Simulation summary

formula, symmetry, system, method, remark, result, measured
In2NiPd, Fm-3m, -, BEEF-vdW, without LO-TO splitting, ω_max(Γ) 144 cm^-1, -
chalcopyrite copper gallium selenide, -, native Ga interstitial, r2SCAN with HSE06 band edges, -, donor level (+/0) above E_v 1.34 eV; donor level (+/0) below E_c 0.01 eV, -
α-aluminum oxide, R-3c, defect pair of Zr on the Al site and C on the Al site, DFT-r2SCAN, C_Al–Zr_Al(-2) has rearranged away from the named sites; the host may rearrange around C_Al–Zr_Al(-2); C_Al–Zr_Al(-3) has rearranged away from the named sites; the host may rearrange around C_Al–Zr_Al(-3), triple acceptor level (2−/3−) above E_v 5.10 eV, -
MnInBr3, Pnma, -, r2SCAN+U+rVV10 shifted to the HSE06 gap, -, RI at 589 nm (along a) 2.36; refractive index for 589 nm light polarised parallel to the b-axis 2.38; refractive index along the c axis at 589 nm 2.31, -
Co3Zn2, R-3m, -, r2SCAN + SOC, -, magnetization due to electron spin 0.32 T, -
palladium(II) disulfate, P21/c, -, DFT-r2SCAN, -, incompressibility 30 GPa, -
calcium telluride, P63/mmc, -, DFT-r2SCAN, -, mass per unit volume 4.24 g cm⁻³; decomposition energy ΔE_d (compound minus competing phases) 40 meV atom⁻¹; cohesive energy of the solid 4.06 eV/atom, "CaTe (B1, Fm-3m): density = 4.33 g/cm³; CaTe (Fm-3m): cohesive energy = 662 kJ/mol, or 3.43 eV per atom (heats of formation)"
NiScSi, Pnma, -, DFT-r2SCAN, -, T_c using a Morel–Anderson pseudopotential μ* of 0.10 0.44 K; T_c using a Morel–Anderson pseudopotential μ* of 0.16 0.00 K, -
barium digermanide, Pnma, "Ga on the Ge site, 4c site at fractional coordinates (0.42, 0.25, 0.59), growth optimized for forming this defect", r2SCAN with HSE06 band edges, -, E_form at the VBM (q = 0) 0.82 eV; E_form at the VBM (q = -1) 1.08 eV, -
Pb3S3Se2Zn2, R-3m, -, DFT-r2SCAN, -, mass per unit volume 7.207 g cm⁻³; average nearest-neighbor distance ⟨d_NN⟩ 2.779 Å; lattice constant a 3.999 Å; lattice constant c 50.24 Å; mean distance between the zinc site and the 6 closest atoms 2.677 Å, -
MgCdTe2, R3m, -, DFT-r2SCAN, -, one-dimensional √⟨u²⟩ for Mg at 0 K 6.4 pm; one-dimensional √⟨u²⟩ for Mg at room temperature 14.9 pm; one-dimensional √⟨u²⟩ for Cd at 0 K 4.9 pm; one-dimensional √⟨u²⟩ for Cd at room temperature 16.1 pm; one-dimensional √⟨u²⟩ for Te at 0 K 4.4 pm; one-dimensional √⟨u²⟩ for Te at room temperature 14.0 pm, -
RhTa5, P4/mmm, "(001) biaxial strain, ε = +2%", DFT-r2SCAN, -, lowest zone-center optical phonon frequency (negative if imaginary) 66.86 cm^-1, -
O5SiZn2, Imm2, -, DFT-r2SCAN, -, mean force-constant self-term for Zn 185 N/m; mean force-constant self-term for Si 760 N/m; mean force-constant self-term for O 299 N/m, -
Ba3Lu2O6, I4/mmm, O 1s core level, DFT-HSE06, -, electron binding energy with the valence band edge E_v taken as zero 526.11 eV, -
CrNbO4, I-4m2, -, DFT-HSE06, -, max. abs. magnetic moment per Cr atom (within atomic spheres) 2.47 μ_B, -
ordered Al0.8Ga0.2, I4/m, -, mBEEF, -, formation energy 0.00 eV/atom, -
HgS3Se2Zn4, Imm2, "(100) biaxial strain, ε = +2.4%", DFT-r2SCAN, -, computed bandgap energy 1.14 eV, -
NbV2, P63/mmc, -, DFT-r2SCAN, -, "lightness in the CIE L*a*b* color space 84; CIELAB a* (+ red, − green) -2; CIELAB b* 3; C* (CIELAB color) 4", -
Au2GaMg3Y3, P-62m, -, DFT-r2SCAN, -, average volume of yttrium atoms by Bader partitioning 17.4 Å3; average volume of magnesium atoms by Bader partitioning 8.2 Å3; average volume of gold atoms by Bader partitioning 41.7 Å3; average volume of gallium atoms by Bader partitioning 44.0 Å3, -
PdPt3Si2, Cm, -, optB86b-vdW, -, density of electronic states g(E) within roughly 0.2 eV on either side of the Fermi level 0.479 states/eV per atom, -
CsBiIn2Br6, R3, -, r2SCAN+rVV10 shifted to the HSE06 gap, -, refractive index perpendicular to the c axis at 589 nm 2.45; refractive index along the c axis at 589 nm 2.50, -
BiInO3, Pcca, -, DFT-HSE06, -, computed lowest direct bandgap 2.562 eV, -
AgAu2InSr, I-4m2, -, DFT-r2SCAN, -, "In 5p PDOS per atom integrated over occupied states 2.4; indium 5p band centre (filled states only, Fermi level at zero) -3.02 eV", -
ordered Mg0.25Zn0.75Se, I-42m, -, "derived from AMSET without the carriers' screening of phonons (r2SCAN's bands fitted to HSE06's, with spin-orbit coupling), and from the phonons' Boltzmann equation (r2SCAN+rVV10)", -, peak p-type ZT at 600 K with the lattice thermal conductivity scaled from 300 K 0.092, -
AuBa3Pd8, R3m, -, DFT-r2SCAN, -, density of states at the Fermi level 0.62 per eV per atom, -
La2NNi2O3, Fmmm, -, DFT-r2SCAN, -, lattice constant a 6.860 Å; lattice parameter b 7.798 Å; lattice constant c 7.841 Å; mass per unit volume 7.240 g cm⁻³; average nearest-neighbor distance ⟨d_NN⟩ 2.102 Å, -
AsCdSb, I212121, "temperature: 600, bands: hse06, carriers: holes, doping: 19", r2SCAN's bands fitted to HSE06's (with spin-orbit coupling), -, HSE06+SOC band gap of the bands used 0.46 eV, -
CaEuBr4, P2/m, -, r2SCAN+rVV10 shifted to the HSE06 gap, -, RI at 589 nm (along a) 1.73; refractive index along the c axis at 589 nm 1.79; refractive index for 589 nm light polarised parallel to the b-axis 1.81, -
Sc2SnSe2S2, Cm, -, DFT-PBEsol, -, volume 24.1 Å³ per atom, -
Hf3O, P6322, -, DFT-r2SCAN, -, distance between the nearest hafnium and oxygen atoms 2.25 Å, -
Ba2Cu2Al3, C2/m, -, DFT-r2SCAN, -, absorptive part ε_2 of the interband dielectric function averaged from 800 to 2500 nm 28, -
Ce4NpS10, I4/m, -, r2SCAN shifted to the HSE06 gap, -, n(0) 3.21; high-frequency dielectric constant 10.3; index of refraction at 589 nm 5.22; long-wavelength refractive-index anisotropy 0.003; double refraction for 589 nm light 0.032; direct absorption edge (α = 1 μm⁻¹) 1.82 eV, -